Simulation summary

| Crystal | Space group | Method | Result |
|---|---|---|---|
| CaRuZn | No. 74 | GGA-PBEsol | conventional cell volume (12 atoms) 210.6 Å³ |
| Mo3WS4Se4 | Pm | MACE-MPA-0+D3(BJ) (machine-learned potential) | conventional cell volume 229.0 Å³; number of atoms in the cell 12; volume per atom 19.08 Å³ |
| Cu4Al | I4/m | GGA-PBEsol | conventional cell volume 118.3 Å³; number of atoms in the cell 10 |
| PbSi4Ge5 | Cm | PET-OMat-S (machine-learned potential) | conventional cell volume (20 atoms) 476.6 Å³ |